Calculated properties

compound  theory  remark  vibrational entropy at 300 K [k_B per atom]  zero-point energy [meV/atom]
melt-quenched amorphous GePSeS (atomic ratio Ge:P:Se:S = 36:7:51:6)  r²SCAN+rVV10  a learned potential made the glass  4.55  30.8
melt-quenched amorphous SbTeS (atomic ratio Sb:Te:S = 49:32:19)  r²SCAN+rVV10  a learned potential made the glass  5.56  21.4
melt-quenched amorphous SbTe (atomic ratio Sb:Te = 56:44)  r²SCAN+rVV10  a learned potential made the glass  6.04  17.0
melt-quenched amorphous Si–Mg–La–O (24.4 at.% Si, 9.6 at.% Mg, 3 at.% La and 63 at.% O)  r²SCAN+rVV10  a learned potential made the glass  1.85  94.1
melt-quenched amorphous SiB$_{0.515}$ (mass density 2.258 g cm⁻³)  r²SCAN+rVV10  a learned potential made the glass  2.03  74.6
melt-quenched amorphous La–Nb–O (20.3 at.% La, 14.1 at.% Nb and 65.6 at.% O)  r²SCAN+rVV10  a learned potential made the glass  2.79  60.6
melt-quenched amorphous In–Al–Sn–O (19.1 at.% In, 10.3 at.% Al, 8.8 at.% Sn and 61.8 at.% O)  r²SCAN+rVV10  a learned potential made the glass  2.35  70.2
melt-quenched amorphous SbTeS (atomic ratio Sb:Te:S = 7:79:14)  r²SCAN+rVV10  a learned potential made the glass  5.93  19.1
a-ZrTiSiP (atomic ratio Zr:Ti:Si:P = 51:16:28:5)  r²SCAN  a learned potential made the glass  3.57  38.0
amorphous Ni60Nb40  r²SCAN  a learned potential made the glass  3.86  33.1
melt-quenched amorphous SiSe (atomic ratio Si:Se = 17:83)  r²SCAN+rVV10  a learned potential made the glass  4.77  32.2
amorphous Si84Ba6Al5B5 oxynitride with 22% N  r²SCAN+rVV10  a learned potential made the glass  1.66  104